Computed values

crystal; space group; method; remark; magnetic moment per formula unit [μB]
Bi4Ge5Te11; Cm; r2SCAN+D4; -; 0.00
Eu₄NiPtCu₂Al₈; Cm; PBEsol; another spin order may be lower; 28.04